Computed values

Crystal & Symmetry & System & Functional & Remark & Result \\
\hline
CaTe2O5 & P21/c & C on O's site, site 4e at 0.48 0.61 0.09 & HSE06 & further charges may be stable & ε(0/-) − E$_v$ 3.26 eV; E$_c$ − ε(0/-) 1.45 eV; ε(-/2-) − E$_v$ 3.49 eV; E$_c$ − ε(-/2-) 1.23 eV \\
ZnBeSi$_2$N$_4$ & I-4 & Zn-site vacancy (V$_{Zn}$) & DD-RSH-CAM & - & ε(4+/+) − E$_v$ 0.59 eV; E$_c$ − ε(4+/+) 5.01 eV; ε(+/-) − E$_v$ 1.79 eV; E$_c$ − ε(+/-) 3.81 eV; ε(-/2-) − E$_v$ 2.63 eV; E$_c$ − ε(-/2-) 2.97 eV \\
HgCd7Te8 & F-43m & Hg vacancy & r2SCAN+rVV10 with HSE06 band edges & further charges may be stable & ε(2+/0) − E$_v$ 0.02 eV; E$_c$ − ε(2+/0) 1.25 eV; ε(0/2-) − E$_v$ 0.27 eV; E$_c$ − ε(0/2-) 1.00 eV \\
zircon-type HfSiO$_4$ & - & Si-on-Hf antisite defect next to Ti incorporated on the Hf sublattice (Si$_{Hf}$–Ti$_{Hf}$) & PBE0 & - & ε(+/0) − E$_v$ 1.07 eV; ε(0/-) − E$_v$ 4.02 eV; ε(-/2-) − E$_v$ 5.87 eV; ε(2-/3-) − E$_v$ 6.25 eV \\
ordered BeTe$_{0.75}$Se$_{0.25}$ & P-4m2 & Be-site vacancy (V$_{Be}$), Wyckoff position 2g (0, 0.5, 0.61) & r2SCAN with HSE06 band edges & further charges may be stable & ε(-/2-) − E$_v$ 1.00 eV; E$_c$ − ε(-/2-) 1.63 eV \\
InSbO$_4$ & P2$_1$/c & Si incorporated on the Sb sublattice (Si$_{Sb}$) & r2SCAN with HSE06 band edges & - & ε(0/-) − E$_v$ 1.32 eV; E$_c$ − ε(0/-) 1.41 eV \\
KNaS & Pnma & interstitial K & r2SCAN with HSE06 band edges & - & ε(+/0) − E$_v$ 3.54 eV; E$_c$ − ε(+/0) 0.07 eV \\
amorphous La$_{0.1818}$Hf$_{0.1818}$O$_{0.6364}$ & - & Ge incorporated on the Hf site (Ge$_{Hf}$), averaged over sites & HSE06 & this method failed its lab check; a learned potential made the glass & ε(0/2-) − E$_v$ 3.56 eV; E$_c$ − ε(0/2-) 1.77 eV \\
HfTiO4 & I-4m2 & O vacancy, site 4e at 0 0 0.21 & HSE06 & further charges may be stable; By its imaginary polar vibration the perfect crystal would distort at 0 K, and these numbers are for the undistorted form & ε(2+/+) − E$_v$ 3.50 eV; E$_c$ − ε(2+/+) 0.26 eV \\
BaZnO$_2$ & P3$_1$21 & La incorporated on the Ba sublattice (La$_{Ba}$) & HSE06 & further charges may be stable & ε(+/0) − E$_v$ 3.91 eV; E$_c$ − ε(+/0) 0.03 eV \\
cubic Y2O3 & Ia-3 & vacancy of O next to a vacancy of O & PBE0 & at or just beyond a band edge in HSE06 & ε(-/3-) − E$_v$ 6.07 eV; E$_c$ − ε(-/3-) 0.31 eV \\
amorphous Al$_{0.4}$O$_{0.6}$ & - & In incorporated on the Al site (In$_{Al}$), averaged over sites & HSE06 & this method failed its lab check; a learned potential made the glass; the carrier often lies away from the defect & ε(+/0) − E$_v$ 0.63 eV; E$_c$ − ε(+/0) 4.83 eV \\
4H-SiC & - & N incorporated on the C sublattice next to P incorporated on the Si sublattice (N$_{C}$–P$_{Si}$) & r2SCAN & - & ε(2+/0) − E$_v$ 1.60 eV \\
Zn$_2$Ge$_2$As$_3$P & C2 & C incorporated on the P sublattice (C$_{P}$) & HSE06 & - & ε(0/-) − E$_v$ 0.02 eV; E$_c$ − ε(0/-) 1.33 eV \\
monoclinic Ga$_2$O$_3$ & - & C incorporated on the O sublattice next to Mg incorporated on the Ga sublattice (C$_{O}$–Mg$_{Ga}$) & PBE0 & C_O–Mg_Ga(+5) has rearranged away from the named sites; C_O–Mg_Ga(+5) may not be converged; the host may rearrange around C_O–Mg_Ga(+3); the host may rearrange around C_O–Mg_Ga(+5) & ε(5+/3+) − E$_v$ 2.49 eV \\
Cs2Rb3Br5 & C2/m & Br vacancy, site 2d at 0 0.5 0.5 & HSE06 & - & ε(+/0) − E$_v$ 4.88 eV; E$_c$ − ε(+/0) 0.32 eV \\
Cu$_2$GaAlSe$_2$S$_2$ & C2 & N incorporated on the Se sublattice (N$_{Se}$) & HSE06 & further charges may be stable & ε(0/-) − E$_v$ 0.33 eV; E$_c$ − ε(0/-) 1.84 eV \\
Zn4O(AsO4)2 & P21/c & Al on Zn's site, site 4e at 0.4 0.02 0.85 & r2SCAN with HSE06 band edges & - & ε(+/-) − E$_v$ 3.48 eV; E$_c$ − ε(+/-) 0.32 eV \\
Zn$_2$SiO$_4$-III & Pnma & N incorporated on the O sublattice (N$_{O}$), 4c site (0.06, 0.25, 0.24) & HSE06 & - & ε(0/-) − E$_v$ 3.01 eV; E$_c$ − ε(0/-) 1.70 eV \\
wurtzite GaN & P63mc & C on N's site next to interstitial Ga & r2SCAN & - & ε(2+/0) − E$_v$ 1.88 eV \\
KHfS2F & P21/m & N on S's site, site 2e at 0.68 0.25 0.97 & r2SCAN with HSE06 band edges & further charges may be stable & ε(3+/+) − E$_v$ 0.39 eV; E$_c$ − ε(3+/+) 2.36 eV; ε(+/0) − E$_v$ 0.58 eV; E$_c$ − ε(+/0) 2.17 eV; ε(0/-) − E$_v$ 0.59 eV; E$_c$ − ε(0/-) 2.16 eV \\
Mg4Te3S & Pmn21 & Tb on Mg's site, site 4b at 0.23 0.68 0.0 & r2SCAN+rVV10 with HSE06 band edges & further charges may be stable; 4f levels left out & ε(+/0) − E$_v$ 2.62 eV; E$_c$ − ε(+/0) 0.72 eV \\
ReO3-type ScF$_3$ & - & Sc interstitial (Sc$_{i}$) & r2SCAN with HSE06 band edges & - & ε(3+/2+) − E$_v$ 6.10 eV; E$_c$ − ε(3+/2+) 2.70 eV \\
Ba2Mg3F10 & C2/m & Al on Mg's site, site 4i at 0.32 0 0.98 & HSE06 & - & ε(+/-) − E$_v$ 8.40 eV; E$_c$ − ε(+/-) 1.08 eV \\